Simulation summary

crystal	space group	theory	result
Th3P4-type La3S4	-	PBEsol	conventional cell volume 638.4 Å³; number of atoms in the cell 28
Cs2InAlH6	C2/m	r2SCAN	conventional cell volume 894.0 Å³; number of formula units Z 4; volume per atom 22.35 Å³
LaTaO4	I41/a	PET-OMAD-S (machine-learned potential)	conventional cell volume 340.9 Å³; number of atoms in the cell 24; volume per atom 14.20 Å³
YLaNa2Te4	P2/m, monoclinic	HSE06	conventional cell volume 265.5 Å³; number of formula units Z 1
Sn2GeSi	P3m1	LDA	conventional cell volume 211.9 Å³; number of formula units Z 2
Cd8AgMg2	P4/mmm, tetragonal	r2SCAN	conventional cell volume (Z = 1) 237.2 Å³
GaBAsSb	R3m, rhombohedral	PBEsol	conventional cell volume (hexagonal axes, Z = 3) 233.6 Å³
V2Hf2CN3	Cmmm, orthorhombic	LDA	conventional cell volume 161.3 Å³; number of atoms in the cell 16
fluorite-type LaH2	-	HSEsol	conventional cell volume (12 atoms) 176.6 Å³
In2Au2Te3S	C2, monoclinic	PBEsol	conventional cell volume 472.6 Å³; number of formula units Z 2
RuSi	Pnma	HISS	conventional cell volume (8 atoms) 104.4 Å³
Pb2MgZnTe4	Pm	r2SCAN	conventional cell volume 304.2 Å³; number of formula units Z 1
Mg2GeZnS4	P4mm	r2SCAN	conventional cell volume (Z = 1) 142.7 Å³
InScSe2	R-3m, rhombohedral	r2SCAN+rVV10	conventional cell volume (hexagonal axes) 300.1 Å³; number of atoms in the cell 12
TiZrSr2O6	Pmm2, orthorhombic	MACE-MPA-0+D3(BJ) (machine-learned potential)	conventional cell volume (10 atoms) 134.9 Å³; volume per atom 13.49 Å³
Cr3TiTe8	R-3m	r2SCAN+rVV10	conventional cell volume (hexagonal axes, 36 atoms) 971.3 Å³